First-principles data

Formula  Space group  Functional  Result
ferroelectric NaNO<sub>2</sub>  -  optB86b-vdW  conventional cell volume 105.5 Å³; number of atoms in the cell 8; volume per atom 13.19 Å³
Hf<sub>3</sub>Hg<sub>2</sub>B<sub>4</sub>  P-3m1  r2SCAN+rVV10  unit cell volume 121.7 Å³; number of atoms in the cell 9
ordered NiSb<sub>0.5</sub>As<sub>0.5</sub>  P-6m2  PET-OMat-S (machine-learned potential)  unit cell volume 64.18 Å³; number of atoms in the cell 4
rock-salt ScSb  Fm-3m  GGA-PBEsol  cell volume (8 atoms) 195.4 Å³
Sr<sub>2</sub>SnP<sub>2</sub>  Cmc2<sub>1</sub>  PET-OMat-S (machine-learned potential)  cell volume (20 atoms) 561.8 Å³; volume per atom 28.09 Å³
Mg<sub>2</sub>PdGeO<sub>6</sub>  R3  r2SCAN+rVV10  conventional cell volume (hexagonal axes) 301.2 Å³; number of atoms in the cell 30; volume per atom 10.04 Å³
AgZn<sub>6</sub>Ga<sub>6</sub>  Immm  r²SCAN  unit-cell volume 435.0 Å³; number of atoms in the cell 26
CaPd<sub>6</sub>Ag<sub>5</sub>  Immm  r²SCAN  volume of the conventional unit cell (Z = 2) 398.2 Å³
Rb<sub>5</sub>HCl<sub>4</sub>  Immm  r2SCAN+rVV10  cell volume (Z = 2) 674.4 Å³
CoNiCu  P3m1  LDA  unit cell volume 30.94 Å³; number of atoms in the cell 3
Na<sub>3</sub>ScBr<sub>6</sub>  R3  r2SCAN+rVV10  unit cell volume (hexagonal axes, Z = 3) 849.9 Å³
CaAg<sub>2</sub>C<sub>2</sub>O<sub>6</sub>  P-3  r2SCAN+rVV10  volume of the conventional unit cell (11 atoms) 142.7 Å³; volume per atom 12.98 Å³
KP<sub>4</sub>N<sub>7</sub>  Pmn2<sub>1</sub>  r²SCAN  unit-cell volume 281.0 Å³; number of formula units Z 2
Y<sub>2</sub>O  Fddd  r²SCAN  unit cell volume 484.1 Å³; number of formula units Z 8
HfZrTi<sub>6</sub>N<sub>8</sub>  Fmmm  r²SCAN  volume of the unit cell 651.1 Å³; number of formula units Z 4
Ta3Ga2  P4/mbm  PET-OMat-S (machine-learned potential)  unit cell volume (Z = 2) 167.5 Å³
Re<sub>4</sub>Ga<sub>5</sub>Si<sub>3</sub>  P4mm  r²SCAN  cell volume 165.6 Å³; number of atoms in the cell 12
CoPtNi<sub>3</sub>Al<sub>3</sub>  P4mm  MACE-MPA-0 (machine-learned potential)  unit cell volume (8 atoms) 97.72 Å³
Nb<sub>3</sub>TeI<sub>7</sub>  P3m1  rVV10  conventional cell volume 361.3 Å³; number of formula units Z 1
Ti2TaAl5  Pmmm  MACE-MPA-0 (machine-learned potential)  volume of the conventional unit cell 128.2 Å³; number of formula units Z 1; volume per atom 16.02 Å³
Sr<sub>6</sub>AgPt  R-3  MACE-MPA-0 (machine-learned potential)  cell volume (hexagonal axes, 24 atoms) 1077 Å³
Cs<sub>2</sub>NiCuAs<sub>2</sub>  Pmc2<sub>1</sub>  r²SCAN  cell volume V (12 atoms) 370.2 Å³
In<sub>4</sub>Al<sub>4</sub>SbAs<sub>7</sub>  R3m  HSE  volume of the unit cell (hexagonal axes, 48 atoms) 1265 Å³
omega-phase Ti  -  PW91  conventional cell volume 51.37 Å³; number of atoms in the cell 3